perovskite CaMoO$_{3}$; r2SCAN+U+rVV10; magnetic moment 0.00 μB/formula unit
Ge$_{2}$O$_{3}$Sr$_{3}$Te$_{3}$ (#160); r2SCAN+rVV10; magnetic moment 0.00 μB/formula unit
CdMn$_{2}$Ni (#123); vdW-DF2 (remark: another spin order may be lower); magnetic moment 8.03 μB/formula unit
PuCoC2 (Amm2); DFT (r2SCAN); magnetic moment 0.00 μB/formula unit